hybrid DFT (HSE06) predicts that V2CoBaNa2O8 (space group P-3) has a computed band gap of 3.68 eV.
r²SCAN+rVV10 with HSE06 band edges gives the F_S defect in AgK2SbS4 (space group Pnn2) (site 4c at 0.04 0.8 0.32, in the growth that favours it most) a formation energy with Fermi level in mid gap of 0.91 eV.
DFT (r2SCAN) gives HfCo4Al8 (space group I4/mmm) a width of hyperbolic range of 0.00 eV and a mean interband ε2 from 800 to 2500 nm of 46.
DFT (r2SCAN) predicts that CuYO3 (space group Pnma) (at 600 K) has a cubic forces at classical thermal displacements percent of harmonic of 22, a four phonon percent of heat carrying phonons scattering of 8 and a tunnelling percent of conductivity of 11.
DFT (r2SCAN) gives Ga3RuLa3Ge2 (space group P-62m) a plasma frequency of 2.48 eV, a rms Fermi velocity of 3.40 ×10⁵ m/s, a resistivity times mean free path of 29.2 ×10⁻¹⁶ Ω m², a lowest plasma frequency of 2.26 eV, a highest plasma frequency of 2.87 eV and a resistivity times mean free path along best axis of 20.3 ×10⁻¹⁶ Ω m².
r²SCAN+rVV10 and r²SCAN predicts that ScSb3Te6 (space group R-3m) has a strongest Raman line of 123 cm-1, a strongest Raman line percent of area of 27, a strongest Raman line efficiency of 150000 ×10⁻⁹ per cm per sr, a total Raman efficiency of 540000 ×10⁻⁹ per cm per sr and a mean electronic permittivity of 21.27.
BEEF-vdW predicts that Pt substituting for Au (5-fold site) in La2PdAu3Ge4 (space group P4mm) (1 in 12) has a density of states within about 0.4 eV of the Fermi level of 0.411 states/eV per atom.
hybrid DFT (HSE06) predicts that BaK2GeO4 (space group I-4) has a computed least direct gap of 4.58 eV and a computed band gap with spin-orbit coupling of 4.49 eV.
DFT (r2SCAN) gives Ir3SrB2 (space group P6/mmm) a states at Fermi level with spin-orbit coupling of 0.16 per eV per atom.
DFT (r2SCAN) gives YMg3 (space group I4/mmm) a density of states within about 0.2 eV of the Fermi level of 0.575 states/eV per atom.
DFT (r2SCAN) gives MgCu3Al2 (space group P4/mmm) a states at the Fermi level of 0.23 per eV per atom.
Measurements on CoAsS (cobaltite, Pca21) find a band gap of 0.6 eV (298 K). DD-r²SCANH predicts that CoAsS (space group P213) has a computed band gap of 1.45 eV.
r²SCAN+U predicts that Cr2Ti3Sb(PO4)6 (space group P1) has a bulk over shear modulus of 2.09, a longitudinal sound speed of 6.40 km/s, a transverse sound speed of 3.46 km/s, a mean sound speed of 3.86 km/s, a Debye temperature of 491 K and a minimum lattice thermal conductivity of 1.4 W/(m K).
r²SCAN+rVV10 with HSE06 band edges gives an orthorhombic LaYO3(100)/half-Heusler NbFeSb(110) heterostructure a valence offset (film less substrate) of -3.30 eV and a conduction offset (film less substrate) of 1.80 eV.
hybrid DFT (HSE06) gives a (100) slab of AgBaSeF (space group P4/nmm) (AgBaSeF-terminated, with AgBaSeF beneath, from the bulk band edges) a surface electron affinity of 2.23 eV.
r²SCAN+rVV10 gives ScAsSe (space group P4/nmm) a density of 5.68 g/cm³, an energy above competing phases of 33 meV/atom, a cohesive energy of 4.75 eV/atom and a states at Fermi level of 0.14 per eV per atom.